First-principles data

[vdW-DF-cx] spinel CoCr2O4 in Fd-3m: spin magnetic moment of Co = 2.19 μ_B, spin magnetic moment of Cr = 2.28 μ_B